| Formula | Symmetry | System | Theory | Result |
|---|---|---|---|---|
| terbium oxyhydroxide | #11 | (001) face, terminated by O over H | r²SCAN | direction-averaged surface stress (tensile positive) 1.1 N/m |
| BaPdAs | #187 | (10-11) face, terminated by Pd over Ba | r²SCAN+rVV10 | electron work function 3.4 eV |
| TaPt9Al2 | P4/mmm | - | r²SCAN | occupation n_5d per Ta atom 3.8; band center ε_5d − EF of occupied Ta states -4.29 eV; occupation n_5d per Pt atom 9.0; band center ε_5d − EF of occupied Pt states -3.83 eV; occupation n_3p per Al atom 2.1; band center ε_3p − EF of occupied Al states -5.08 eV |
| CaNbO2N | Pmc21 | - | r²SCAN shifted to the HSE06 gap | direct absorption onset at α = 1 μm⁻¹ 3.10 eV; computed blueshift of the absorption onset from the bandgap 0.33 eV; direct absorption onset at α = 10 μm⁻¹ 3.43 eV; absorption coefficient at 589 nm from direct transitions 0.00 per μm; ideal PCE at 0.5 μm absorber thickness (direct transitions only) 3.2 % |
| ScGaO3 | #12 | temperature: 300 | HSE06 | HSE06 BTE lattice thermal conductivity κL in the best-conducting direction at room temperature 33.66 W m-1 K-1; mean phonon thermal conductivity κph at room temperature for isotopically pure material (Boltzmann transport, HSE06) 23.10 W m-1 K-1; relative weight of the four-phonon channel in the scattering of phonons that carry heat, from HSE06-based Boltzmann transport at room temperature 3.6 %; phonon mean free path at 50% cumulative lattice thermal conductivity at room temperature (BTE, HSE06) 73.5 nm; lattice thermal conductivity along the a axis at room temperature from the Boltzmann transport equation with HSE06 15.79 W m-1 K-1; phononic thermal conductivity κph parallel to the crystallographic b axis at room temperature from the BTE at the HSE06 level 33.66 W m-1 K-1 |
| Li3MnN2 | Ibam | - | r²SCAN | atomic volume 9 A^3/atom |
| La2MnVS6 | #14 | - | r²SCAN | plasma frequency ωp 0.24 eV; square root of the mean-square Fermi velocity 1.09 ×10⁵ m/s; electrical resistivity times electron MFP 977 ×10⁻¹⁶ Ω m²; lowest Drude plasma frequency 0.20 eV; maximum plasma frequency 0.26 eV; ρλ product along the best axis 834 ×10⁻¹⁶ Ω m² |
| ordered Cd0.25Zn0.75S0.25Te0.75 | #38 | - | BEEF-vdW | average electron effective mass 0.08 m0 |